First-principles data

Calculations on Ca<sub>4</sub>Te<sub>2</sub>SeS (space group P2/m, No. 10) with r²SCAN+rVV10 yield a shortest Ca–S distance of 2.93 Å, a shortest Ca–Se distance of 2.97 Å and a shortest Ca–Te distance of 3.10 Å. Calculations on BaLaNi<sub>2</sub>P<sub>2</sub> (space group P-3m1, No. 164) with HSE06 hybrid DFT yield a formation energy per atom of -1.08 eV atom⁻¹. Calculations on CsNaZnS<sub>2</sub> (space group C2/c, No. 15) (+1.5% [100] uniaxial strain) with HSE06 hybrid DFT yield an electron effective mass of 0.27 m0. With r2SCAN meta-GGA, we obtain for Ti3VN4 (space group Pm-3m) a 11 component of the elastic stiffness tensor in Voigt notation of 615 GPa, a 12 component of the elastic stiffness tensor in Voigt notation of 126 GPa and a 44 component of the elastic stiffness tensor in Voigt notation of 178 GPa.